First-principles data

crystal; space group; method; result
InGaTeSe; Ima2, no. 46; r²SCAN; "conventional cell volume 458.0 Å³; number of formula units Z 4"
ordered W0.5Mo0.5C; Pmm2, no. 25; r2SCAN+SOC; "conventional cell volume 41.49 Å³; number of atoms in the cell 4"
Pb2SnZnS4; Pm, no. 6; PBEsol; conventional cell volume (Z = 1) 215.6 Å³
C3H7NO2Se; P212121, no. 19; r2SCAN+D3(BJ)-ATM; "conventional cell volume 539.7 Å³; number of formula units Z 4"
SrAg2; Imma, no. 74; OFR2; conventional cell volume (12 atoms) 296.5 Å³
LiNa3I4; I-42m, no. 121; r²SCAN; "conventional cell volume 660.6 Å³; number of formula units Z 2"
rock-salt cesium hydride; -; PBE; "conventional cell volume 265.3 Å³; number of formula units Z 4; volume per atom 33.16 Å³"
Ca2YSe3; P-3m1; r2SCAN+rVV10; "conventional cell volume 148.9 Å³; number of formula units Z 1; volume per atom 24.81 Å³"